Computed values

[r²SCAN+rVV10] SrSn2F6 (Cmcm): net spin moment = 0.0 Bohr magnetons per atom
[DFT-PBE] LuCuSn (F-43m, no. 216): theoretical density = 9.07 g/cm³, atomization energy per atom = 4.16 eV per atom, density of states at the Fermi level = 0.16 per eV per atom
[DFT-r2SCAN] Fe3ScO6 (Pna21): calculated energy gap = 1.4 eV
[DFT-r2SCAN] PtZnGe (P4/nmm): E_form = -0.3 eV per atom
[r²SCAN+rVV10] Zr2S (Pnnm, no. 58): E_form = -1.3 eV per atom
[DFT-r2SCAN] HfTaC2 (P4/nmm): bulk elastic modulus = 290 GPa
[r²SCAN with independent particles and HSE06's gap, where absorption reaches 1 per μm] Hg3TiTcO3F7 (Pc, no. 7) (remark: by direct transitions alone, 0.06 eV above the indirect gap): photon energy at which the absorption coefficient reaches 1 μm⁻¹ = 2.31 eV
[DFT-r2SCAN] CsZrO(BO3) (P-62m), temperature: 300: lattice thermal conductivity along the most conductive direction at 300 K (BTE, r2SCAN) = 6.70 W/mK, average lattice thermal conductivity κL at 300 K without isotope scattering (Boltzmann transport equation, r2SCAN) = 4.21 W/mK, four-phonon contribution to the total scattering rate of heat-carrying phonons at 300 K (BTE, r2SCAN) = 11 %, phonon mean-free-path at a normalised accumulated thermal conductivity of 0.5 at 300 K (Peierls–Boltzmann equation, r²SCAN) = 6.9 nm
[DFT-PBE] CdPb3F8 (Pm-3m, no. 221): longitudinal wave velocity of the polycrystalline aggregate = 3.724 km s⁻¹, transverse elastic wave velocity in the polycrystal = 1.717 km s⁻¹, ΘD (elastic) = 225.0 K
[DFT-PBE] TaWMoP3 (P3m1, no. 156), C_P defect (next to 3 Ta and 3 W), 1 out of 12: density of states within about 0.4 eV of the Fermi energy = 0.398 states/eV per atom
[DFT-PBE] TaMo2 (I4/mmm, no. 139), cell parameters taken from WMo2: calculated energy gap = 0.0 eV
[DFT-r2SCAN] W3Re (Pm-3n, no. 223): net spin moment = 0.0 Bohr magnetons per atom